With r2SCAN, we obtain for Mg6Ga12Sn (R-3) an absorptive part of the interband relative permittivity at 0.5 eV of 162, an absorptive part of the interband relative permittivity at 0.75 eV of 121, an absorptive part of the interband relative permittivity at 1 eV of 89, an absorptive part of the interband relative permittivity at 1.25 eV of 66, an absorptive part of the interband relative permittivity at 1.5 eV of 48 and an absorptive part of the interband relative permittivity at 2 eV of 29. With r2SCAN+rVV10, we obtain for Ba4GaSb4 (P42/nmc) an absorptive part of the interband relative permittivity at 3 eV of 6.9 and an absorptive part of the interband relative permittivity at 5 eV of 8.8. With r2SCAN, we obtain for La<sub>8</sub>CuAl<sub>2</sub> (C2/m) an absorptive part of the interband relative permittivity at 0.5 eV of 95, an absorptive part of the interband relative permittivity at 0.75 eV of 66, an absorptive part of the interband relative permittivity at 1 eV of 45, an absorptive part of the interband relative permittivity at 1.25 eV of 40, an absorptive part of the interband relative permittivity at 1.5 eV of 35 and an absorptive part of the interband relative permittivity at 2 eV of 25. With r2SCAN, we obtain for Ti<sub>6</sub>Sb<sub>2</sub>N (P-3m1) an absorptive part of the interband relative permittivity at 0.5 eV of 78, an absorptive part of the interband relative permittivity at 0.75 eV of 48, an absorptive part of the interband relative permittivity at 1 eV of 33, an absorptive part of the interband relative permittivity at 1.25 eV of 33, an absorptive part of the interband relative permittivity at 1.5 eV of 27 and an absorptive part of the interband relative permittivity at 2 eV of 18. With r2SCAN, we obtain for Li<sub>2</sub>AuCd<sub>2</sub> (C2/m) an absorptive part of the interband relative permittivity at 0.5 eV of 61, an absorptive part of the interband relative permittivity at 0.75 eV of 33, an absorptive part of the interband relative permittivity at 1 eV of 19, an absorptive part of the interband relative permittivity at 1.25 eV of 14, an absorptive part of the interband relative permittivity at 1.5 eV of 12 and an absorptive part of the interband relative permittivity at 2 eV of 8.0. With r2SCAN, we obtain for LaY<sub>2</sub>ScS<sub>4</sub> (P2/m) an absorptive part of the interband relative permittivity at 3 eV of 1.6 and an absorptive part of the interband relative permittivity at 5 eV of 4.4. With r2SCAN, we obtain for Er<sub>2</sub>Mn<sub>3</sub>Si<sub>5</sub> (P4/mnc) an absorptive part of the interband relative permittivity at 0.5 eV of 46, an absorptive part of the interband relative permittivity at 0.75 eV of 33, an absorptive part of the interband relative permittivity at 1 eV of 31, an absorptive part of the interband relative permittivity at 1.25 eV of 27, an absorptive part of the interband relative permittivity at 1.5 eV of 23 and an absorptive part of the interband relative permittivity at 2 eV of 20. Calculations on Ag<sub>6</sub>Ga (R-3) with r2SCAN yield an absorptive part of the interband relative permittivity at 0.5 eV of 75, an absorptive part of the interband relative permittivity at 0.75 eV of 72, an absorptive part of the interband relative permittivity at 1 eV of 34, an absorptive part of the interband relative permittivity at 1.25 eV of 17, an absorptive part of the interband relative permittivity at 1.5 eV of 9.9 and an absorptive part of the interband relative permittivity at 2 eV of 4.8. With r2SCAN, we obtain for Pd4Cu3 (R-3m) an absorptive part of the interband relative permittivity at 3 eV of 10 and an absorptive part of the interband relative permittivity at 5 eV of 5.7. With r2SCAN, we obtain for ZrRhAuZn (I-4m2) an absorptive part of the interband relative permittivity at 0.5 eV of 53, an absorptive part of the interband relative permittivity at 0.75 eV of 37, an absorptive part of the interband relative permittivity at 1 eV of 32, an absorptive part of the interband relative permittivity at 1.25 eV of 30, an absorptive part of the interband relative permittivity at 1.5 eV of 28 and an absorptive part of the interband relative permittivity at 2 eV of 28. Calculations on Sr<sub>2</sub>Gd<sub>2</sub>Ge<sub>2</sub>O (I4/mmm) with r2SCAN yield an absorptive part of the interband relative permittivity at 3 eV of 8.6 and an absorptive part of the interband relative permittivity at 5 eV of 5.6. Calculations on BaPdBi2 (Cmcm) with r2SCAN+rVV10 yield an absorptive part of the interband relative permittivity at 3 eV of 9.6 and an absorptive part of the interband relative permittivity at 5 eV of 7.3. Calculations on Ca<sub>3</sub>Ag<sub>2</sub> (Immm) with r2SCAN yield an absorptive part of the interband relative permittivity at 3 eV of 2.2 and an absorptive part of the interband relative permittivity at 5 eV of 3.1. With r2SCAN, we obtain for ZrTaAl4 (F-43m) an absorptive part of the interband relative permittivity at 3 eV of 18 and an absorptive part of the interband relative permittivity at 5 eV of 13. Calculations on YMg<sub>11</sub>Cu (C2/m) with r2SCAN yield an absorptive part of the interband relative permittivity at 3 eV of 6.7 and an absorptive part of the interband relative permittivity at 5 eV of 1.5. Calculations on LaCuZn (P-6m2) with r2SCAN yield an absorptive part of the interband relative permittivity at 0.5 eV of 83, an absorptive part of the interband relative permittivity at 0.75 eV of 56, an absorptive part of the interband relative permittivity at 1 eV of 48, an absorptive part of the interband relative permittivity at 1.25 eV of 36, an absorptive part of the interband relative permittivity at 1.5 eV of 26 and an absorptive part of the interband relative permittivity at 2 eV of 9.9. Calculations on BaPtBi<sub>2</sub> (Cmcm) with r2SCAN+rVV10 yield an absorptive part of the interband relative permittivity at 0.5 eV of 51, an absorptive part of the interband relative permittivity at 0.75 eV of 34, an absorptive part of the interband relative permittivity at 1 eV of 22, an absorptive part of the interband relative permittivity at 1.25 eV of 20, an absorptive part of the interband relative permittivity at 1.5 eV of 17 and an absorptive part of the interband relative permittivity at 2 eV of 13. Calculations on Sr<sub>2</sub>LaPd<sub>4</sub>Sn<sub>3</sub> (P-4m2) with r2SCAN yield an absorptive part of the interband relative permittivity at 3 eV of 7.9 and an absorptive part of the interband relative permittivity at 5 eV of 6.6. With r2SCAN+rVV10, we obtain for Ta<sub>2</sub>PtS<sub>5</sub> (Cmcm) an absorptive part of the interband relative permittivity at 0.5 eV of 3.1, an absorptive part of the interband relative permittivity at 0.75 eV of 1.6, an absorptive part of the interband relative permittivity at 1 eV of 3.2, an absorptive part of the interband relative permittivity at 1.25 eV of 7.7, an absorptive part of the interband relative permittivity at 1.5 eV of 9.9 and an absorptive part of the interband relative permittivity at 2 eV of 6.4. With r2SCAN, we obtain for Ni6GaSi (P4/mmm) an absorptive part of the interband relative permittivity at 0.5 eV of 28, an absorptive part of the interband relative permittivity at 0.75 eV of 71, an absorptive part of the interband relative permittivity at 1 eV of 81, an absorptive part of the interband relative permittivity at 1.25 eV of 68, an absorptive part of the interband relative permittivity at 1.5 eV of 49 and an absorptive part of the interband relative permittivity at 2 eV of 26. Calculations on ordered Sr<sub>0.25</sub>Ca<sub>0.75</sub>Ge<sub>0.25</sub>Si<sub>0.75</sub> (Pmm2) with r2SCAN yield an absorptive part of the interband relative permittivity at 3 eV of 12 and an absorptive part of the interband relative permittivity at 5 eV of 7.0. With r2SCAN, we obtain for CaAuZn (Pnma) an absorptive part of the interband relative permittivity at 3 eV of 6.7 and an absorptive part of the interband relative permittivity at 5 eV of 5.2. With r2SCAN, we obtain for La<sub>2</sub>Ni<sub>4</sub>PdSi<sub>3</sub> (P-4m2) an absorptive part of the interband relative permittivity at 0.5 eV of 71, an absorptive part of the interband relative permittivity at 0.75 eV of 39, an absorptive part of the interband relative permittivity at 1 eV of 22, an absorptive part of the interband relative permittivity at 1.25 eV of 19, an absorptive part of the interband relative permittivity at 1.5 eV of 19 and an absorptive part of the interband relative permittivity at 2 eV of 17. Calculations on Cu<sub>6</sub>Au<sub>5</sub>Ge (Immm) with r2SCAN yield an absorptive part of the interband relative permittivity at 3 eV of 7.4 and an absorptive part of the interband relative permittivity at 5 eV of 5.9. With r2SCAN, we obtain for Ca<sub>2</sub>ScRh<sub>7</sub>P<sub>3</sub> (I-4m2) an absorptive part of the interband relative permittivity at 0.5 eV of 82, an absorptive part of the interband relative permittivity at 0.75 eV of 55, an absorptive part of the interband relative permittivity at 1 eV of 35, an absorptive part of the interband relative permittivity at 1.25 eV of 31, an absorptive part of the interband relative permittivity at 1.5 eV of 24 and an absorptive part of the interband relative permittivity at 2 eV of 19. Calculations on Ba<sub>2</sub>Ga<sub>2</sub>Ge<sub>2</sub>As (C2/m) with r2SCAN yield an absorptive part of the interband relative permittivity at 3 eV of 14 and an absorptive part of the interband relative permittivity at 5 eV of 7.3. With r2SCAN, we obtain for ZrTiCr4 (F-43m) an absorptive part of the interband relative permittivity at 3 eV of 20 and an absorptive part of the interband relative permittivity at 5 eV of 9.5. Calculations on Y<sub>3</sub>Mg<sub>2</sub>RhIr<sub>2</sub>Zn (Amm2) with r2SCAN yield an absorptive part of the interband relative permittivity at 3 eV of 14 and an absorptive part of the interband relative permittivity at 5 eV of 6.7. With r2SCAN, we obtain for Nb<sub>4</sub>GaSnC<sub>2</sub> (P-6m2) an absorptive part of the interband relative permittivity at 0.5 eV of 32, an absorptive part of the interband relative permittivity at 0.75 eV of 38, an absorptive part of the interband relative permittivity at 1 eV of 53, an absorptive part of the interband relative permittivity at 1.25 eV of 24, an absorptive part of the interband relative permittivity at 1.5 eV of 15 and an absorptive part of the interband relative permittivity at 2 eV of 18. Calculations on LaPd<sub>6</sub>Si<sub>6</sub> (Ibam) with r2SCAN yield an absorptive part of the interband relative permittivity at 0.5 eV of 39, an absorptive part of the interband relative permittivity at 0.75 eV of 39, an absorptive part of the interband relative permittivity at 1 eV of 34, an absorptive part of the interband relative permittivity at 1.25 eV of 29, an absorptive part of the interband relative permittivity at 1.5 eV of 25 and an absorptive part of the interband relative permittivity at 2 eV of 19. Calculations on LuPbH (P-6m2) with r2SCAN yield an absorptive part of the interband relative permittivity at 3 eV of 20 and an absorptive part of the interband relative permittivity at 5 eV of 6.2. Calculations on LaRh2GaSi (P4/nmm) with r2SCAN yield an absorptive part of the interband relative permittivity at 0.5 eV of 54, an absorptive part of the interband relative permittivity at 0.75 eV of 45, an absorptive part of the interband relative permittivity at 1 eV of 32, an absorptive part of the interband relative permittivity at 1.25 eV of 26, an absorptive part of the interband relative permittivity at 1.5 eV of 20 and an absorptive part of the interband relative permittivity at 2 eV of 15.